With r2SCAN, we obtain for Cs2NpF6 [P-3m1] an energy above hull of 0.0 meV/atom, a cohesive energy of 4.84 eV/atom, a density of 5.46 g/cm³ and a formation energy with spin-orbit coupling of -3.622 eV/atom. Calculations on Cs2MoBrCl5 [I4mm] with r2SCAN+U+rVV10 yield an energy above hull of 1 meV/atom and a density of 3.76 g/cm³. Calculations on La2MgCoO6 [R-3] with r2SCAN+U yield an energy above hull of 0.0 meV/atom and a density of 6.62 g/cm³. With r2SCAN+rVV10, we obtain for C16H9NO2S [P-1] an energy above hull of 226 meV/atom, a cohesive energy of 5.52 eV/atom and a density of 1.51 g/cm³. Calculations on KLi2SnF8 [P-1] with r2SCAN yield an energy above hull of 50 meV/atom, a cohesive energy of 3.92 eV/atom, a density of 3.24 g/cm³ and a formation energy with spin-orbit coupling of -2.723 eV/atom. With r2SCAN, we obtain for LiScPdSn [F-43m] an energy above hull of 0.0 meV/atom, a cohesive energy of 4.07 eV/atom, a density of 6.72 g/cm³ and a formation energy with spin-orbit coupling of -0.830 eV/atom. With r2SCAN, we obtain for Na2ZnSiO4 (sodium zinc orthosilicate) [Pna2_1] an energy above hull of 0.0 meV/atom, a cohesive energy of 4.80 eV/atom and a density of 3.37 g/cm³. As measured, Na2ZnSiO4 (Pc) has a density of 3.4 g/cm³ (single crystal). With r2SCAN+rVV10, we obtain for RaSr2Bi2 [P-3m1] an energy above hull of 0.0 meV/atom, a cohesive energy of 3.22 eV/atom, a density of 5.96 g/cm³ and a formation energy with spin-orbit coupling of -1.077 eV/atom.